Q: What does r²SCAN give for Cu$_{15}$O$_{8}$ (space group R-3m, no. 166)?
A: The second-largest principal plasma energy ħω_p as a fraction of the largest is 1, the total solar absorptance of a smooth, flat surface is 76 %, the visible light transmission (VLT) at 10 nm film thickness is 72 %, the −ε′/ε″ (633 nm) is 0.00, the reflectance at 633 nm is 23 % and the difference in reflectivity between polarization directions at a wavelength of 633 nm is 1 points.